DFT results

r²SCAN gives Sc2Ti3N3 [P63/mmc] a volume of the conventional unit cell (16 atoms) of 201.1 Å³. r²SCAN gives SrLuCuS₃ [Cmcm, orthorhombic] a volume of the conventional unit cell (Z = 4) of 506.2 Å³. PBE gives LuAuGe [P6₃mc, hexagonal] a volume of the conventional unit cell of 122.9 Å³ and a number of formula units Z of 2. r²SCAN+rVV10 gives Li₃ScGeO₅ [P1, triclinic] a volume of the conventional unit cell (Z = 1) of 110.8 Å³. AM05 gives ZnIr₂Ga [Fm-3m, cubic] a volume of the conventional unit cell of 215.2 Å³ and a number of formula units Z of 4. TM predicts that Sr8RuIr3 [Pm-3m] has a volume of the conventional unit cell of 373.8 Å³ and a number of formula units Z of 1. MACE-MPA-0 (machine-learned potential) gives CoCuAl [Pmmm] a volume of the conventional unit cell (9 atoms) of 132.9 Å³. PBEsol gives Ba4AsP [P4/mmm] a volume of the conventional unit cell of 222.2 Å³ and a number of atoms in the cell of 6. PET-OMAD-S (machine-learned potential) predicts that TiCu [Amm2] has a volume of the conventional unit cell of 166.3 Å³ and a number of atoms in the cell of 12. r²SCAN predicts that CuAgZn2 [P4/mmm] has a volume of the conventional unit cell (Z = 1) of 55.88 Å³. LDA gives ordered Ga₀.₇₅Al₀.₂₅Sb₀.₂₅As₀.₇₅ [Pm, monoclinic] a volume of the conventional unit cell (8 atoms) of 190.1 Å³. PBE gives Pb₂ZrSnO₆ [I4mm, tetragonal] a volume of the conventional unit cell (Z = 2) of 291.3 Å³. PET-MAD-S 1.6 (machine-learned potential) gives Fr₂AgYBr₂Cl₄ [I4/mmm, tetragonal] a volume of the conventional unit cell (Z = 2) of 656.6 Å³. PBEsol predicts that WSiC2 [R3m] has a volume of the conventional unit cell (hexagonal axes) of 138.4 Å³ and a number of atoms in the cell of 12. HSE06 gives TiTaMo₅ [Fmm2, orthorhombic] a volume of the conventional unit cell (28 atoms) of 442.4 Å³ and a volume per atom of 15.80 Å³. r²SCAN gives VRu [Pmma, orthorhombic] a volume of the conventional unit cell of 161.2 Å³ and a number of atoms in the cell of 12. r²SCAN+rVV10 predicts that Sc₂Te₂Se [Fdd2, orthorhombic] has a volume of the conventional unit cell of 2223 Å³ and a number of formula units Z of 16. PBEsol gives KCdCrBr₆ [P312, trigonal] a volume of the conventional unit cell (Z = 1) of 288.7 Å³. MACE-MPA-0 (machine-learned potential) predicts that HfTaNb₂C₄ [Cmmm, orthorhombic] has a volume of the conventional unit cell of 185.4 Å³ and a number of formula units Z of 2. AM05 predicts that Ba₂In₂O₅ [P4/mmm, tetragonal] has a volume of the conventional unit cell of 150.0 Å³ and a number of atoms in the cell of 9. PBEsol gives CdGdPtGe₂ [I-4m2, tetragonal] a volume of the conventional unit cell (Z = 2) of 191.6 Å³ and a volume per atom of 19.16 Å³. r²SCAN gives In₆S₂OSe₆ [Imm2, orthorhombic] a volume of the conventional unit cell (30 atoms) of 854.3 Å³. r²SCAN gives Mg2Cd2STe3 [Pmm2] a volume of the conventional unit cell of 252.1 Å³ and a number of formula units Z of 1. r²SCAN gives Ca₂Yb(BO₃)₂ [C2/m, monoclinic] a volume of the conventional unit cell (22 atoms) of 255.2 Å³. PBE predicts that hexagonal close-packed Rh has a volume of the conventional unit cell (2 atoms) of 28.20 Å³. LDA gives Li₅TaO₅ [C2/m, monoclinic] a volume of the conventional unit cell (Z = 2) of 205.8 Å³ and a volume per atom of 9.353 Å³. LDA gives LiCrGe2O6 [P21/c] a volume of the conventional unit cell of 413.2 Å³ and a number of atoms in the cell of 40. r²SCAN predicts that Hf₂Ni₃Rh₃ [Pmmm, orthorhombic] has a volume of the conventional unit cell (Z = 1) of 111.6 Å³. r²SCAN gives Sc₂Ni₂GeTe [I-42d, tetragonal] a volume of the conventional unit cell of 423.6 Å³, a number of atoms in the cell of 24 and a volume per atom of 17.65 Å³. r²SCAN+rVV10 gives ZrTiNi2Ge2 [P-4m2] a volume of the conventional unit cell of 94.02 Å³ and a number of formula units Z of 1. PET-OMat-S (machine-learned potential) gives Sc₄Te [P-42₁c, tetragonal] a volume of the conventional unit cell of 249.7 Å³, a number of formula units Z of 2 and a volume per atom of 24.97 Å³. MACE-MPA-0 (machine-learned potential) gives AgPdGa₆ [P4/mmm, tetragonal] a volume of the conventional unit cell of 150.9 Å³ and a number of atoms in the cell of 8.